Crystal, Symmetry, Theory, Energy of the lowest bright exciton [eV], Refractive index at 589 nm with excitons
cubic NaMgRhH6, "F-43m, No. 216", HSE06+BSE, 3.937, 2.311